First-principles data

* TlInBr4 (No. 13): r2SCAN+rVV10 closest In–Br contact distance 2.52 Å, closest Tl–Br contact distance 3.30 Å
* pyrite-type GeN2, 3d core orbital of germanium, reference: germanium, in space group 227: r2SCAN core-level-to-VBM binding energy difference 29.86 eV, XPS binding energy shift 0.50 eV, core-level shift excluding final-state screening 0.15 eV, final-state contribution to the core-level shift 0.35 eV
* TaRh2Cu (No. 123): r2SCAN bulk modulus 251 GPa
* Bi6TiV2O16 (No. 5): r2SCAN energy separation between the two highest valence bands 0.07 eV
* NbMn4Pb (F-43m): PBEsol softest optical mode frequency at q = 0 (negative if unstable) 115.1 cm-1
* MoCr7 (R-3m): r2SCAN orbital-resolved DOS at EF for Mo 4d (eV⁻¹ per Mo atom) 0.12, orbital-resolved DOS at EF for Cr 3d (eV⁻¹ per Cr atom) 0.11
* YZr3N4 (No. 65), neutral N monovacancy (VN) (next to 2 Y and 4 Zr), 32-atom cell: HISS electronic density of states near the Fermi level (within about 0.4 eV) 0.243 states/eV per atom
* Sr4Pd3Si (No. 25): r2SCAN spectral position of the reflectivity minimum 440 nm, reflectivity at the dip 37 %
* Ba6ZnIn3 (No. 11): r2SCAN net spin moment 0.06 μB per atom
* MnNi5Rh4 (No. 12): r2SCAN + spin-orbit coupling MAE/V 1.40 MJ/m³, MCA energy 0.18 meV per magnetic atom, anisotropy field 3.5 T, hardness parameter κ 1.31, theoretical limit of the magnetic energy product (BH)_max 204 kJ/m³, μ₀M_spin 1.01 T
* amorphous Ge47Se28Te25: r2SCAN with HSE06's shift (remark: a learned potential made the glass; this method failed a lab check: Tauc gap, between like materials) calculated Tauc-plot optical bandgap 0.534 eV
* Hf3MnB7 (Cmcm): r2SCAN mean net atomic charge of Hf from Bader analysis 1.68 e, mean net atomic charge of Mn from Bader analysis 0.63 e, mean net atomic charge of B from Bader analysis -0.81 e
* calcium metatantalate (CaTa2O6) (No. 12), at 300 K: r2SCAN 50% quantile of the κL-weighted phonon frequency distribution for a 100 nm grain size 84 cm-1, 90% quantile of the κL-weighted phonon frequency distribution for a 100 nm grain size 338 cm-1
* Y6GeSe4 (No. 63): r2SCAN+rVV10 zz component of the Ge electric-field-gradient tensor in its principal axis system -7.54 ×10²¹ V/m², asymmetry parameter of the electric field gradient at Ge 0.92, modulus of the germanium nuclear quadrupole coupling e²Qq/h 35.8 MHz, highest nuclear quadrupole resonance frequency of germanium 5.53 MHz
* TiCrIr2B2 (No. 189): r2SCAN DOS(EF) (with SOC) 0.32 per eV per atom, cohesive energy including spin-orbit coupling 6.21 eV atom⁻¹
* Rb2BiSbO4 (No. 5): r2SCAN electron m* (∥ b) 0.63 m_e, electron effective mass along a direction 9° from [100] 0.72 m_e, electron effective mass me* at 9° from the (001) normal 1.9 m_e
* Ta4Ru (I4/m): r2SCAN ⟨V_Bader⟩(Ta) 16.4 Å^3, ⟨V_Bader⟩(Ru) 19.4 Å^3
* SrZnIn2Sn (No. 107): OFR2 electronic density of states near the Fermi level (within about 0.2 eV) 0.260 states/eV per atom
* NbRhZn2 (No. 59): r2SCAN R(450 nm) 49 %, R(550 nm) 56 %, R(633 nm) 60 %, R(650 nm) 61 %
* CsH2N (Cm), -1% biaxial strain in the (100) plane: PBEsol softest optical mode frequency at q = 0 (negative if unstable) 66.14 cm-1, direction-averaged optical dielectric constant 2.967, static refractive index n(0) averaged over directions 1.723
* tetragonal Ga2AsP(112) [zincblende (110)] on top of cubic Dy2O3(110): r2SCAN+rVV10 work of separation 1.46 J m⁻², smallest cross-interface atomic separation 1.92 Å, dipole-induced potential shift at the interface 2.84 eV
* Ru2Cu (I4/mmm): SOGGA electronic density of states near the Fermi level (within about 0.2 eV) 0.718 states/eV per atom, mean carrier speed at the Fermi energy 5.098 10⁵ m/s, direction-averaged Drude plasma frequency 6.567 eV, ab-plane unscreened plasma frequency 7.177 eV, c-axis Drude plasma frequency 5.134 eV, ⟨ρλ⟩ (orientational average) 6.740 10⁻¹⁶ Ω m²
* LaMgCuIn (No. 216): r2SCAN interband contribution to ε2 at 3 eV 14, interband contribution to ε2 at 5 eV 7.3
* magnesium aluminium oxide spinel (No. 227): HSEsol bulk modulus 208 GPa; vs experiment: bulk modulus 197.9 GPa (spinel, 298 K, adiabatic, from single-crystal constants)
* Ru4Rh5 (I4/mmm), neutral Rh vacancy (next to 6 Rh and 6 Ru), 27-atom cell, Rh-rich: MACE-MPA-0 (machine-learned potential) defect formation energy 2.29 eV
* C28H16S2 (No. 14), at 4.5 GPa: PET-OMAD-S+D3(BJ) (machine-learned potential) softest optical mode frequency at q = 0 (negative if unstable) 32.13 cm-1
* rock-salt lanthanum mononitride, free carriers (electrons): r2SCAN + spin-orbit coupling (remark: The undoped crystal's own electrons and holes change the coefficient by 10 μV/K or more up to 10¹⁹ per cm³ at 300 K, up to 10²⁰ at 600 K and up to 10²⁰ at 900 K, and the second set's often at heavier doping and lower temperature too. Those values hang on the gap, and on giving electrons and holes the same relaxation time. r2SCAN usually makes a gap too narrow. HSE06 gives these bands a gap of 0.65 eV) Seebeck coefficient at room temperature and a carrier concentration of 1e+18 cm⁻³ -181 μV/K, Seebeck coefficient at room temperature and a carrier concentration of 1e+19 cm⁻³ -230 μV/K, Seebeck coefficient at room temperature and a carrier concentration of 1e+20 cm⁻³ -93 μV/K, Seebeck coefficient at room temperature and a carrier concentration of 1e+21 cm⁻³ -27 μV/K
* Ba3W2O9 (No. 167), temperature: 900, bands: hse06, carriers: electrons, doping: 19: phonons at Γ and the response to a field (r2SCAN) static dielectric constant used in AMSET 17.5, effective polar optical phonon energy 40 meV
* Sc3Zr5N8 (No. 166): LDA net spin moment 0.00 μB per atom
* InSbS4 (No. 74), at 600 K: r2SCAN cubic-to-harmonic force ratio in percent at classical thermal displacements 24, four-phonon percentage of the total scattering rate of heat-carrying phonons 8, percentage of κ_lat carried by phonon coherences 11
* Bi2O2Te (I4/mmm), electrons: r2SCAN + spin-orbit coupling (remark: The undoped crystal's own electrons and holes change the coefficient by 10 μV/K or more up to 10¹⁹ per cm³ at 300 K, up to 10²⁰ at 600 K and up to 10²⁰ at 900 K, and the second set's often at heavier doping and lower temperature too. Those values, of which some even have their sign reversed, hang on the overlap, and on giving electrons and holes the same relaxation time. r2SCAN can close a real gap. HSE06 gives these bands a gap of 0.05 eV) (S²σ/τ)_max at room temperature 5.9 ×10¹⁰ W/(m K² s), (S²σ/τ)_max at T = 600 K 17 ×10¹⁰ W/(m K² s), (S²σ/τ)_max at T = 900 K 31 ×10¹⁰ W/(m K² s)
* ordered PtSe0.25S0.75 (No. 115): r2SCAN shifted to the HSE06 gap calculated excess of the optical onset over the energy gap 0.42 eV, direct absorption onset at α = 10 μm⁻¹ 2.43 eV, direct absorption coefficient at 589 nm 1.1 per μm, ideal PCE at 0.5 μm absorber thickness (direct transitions only) 21.1 %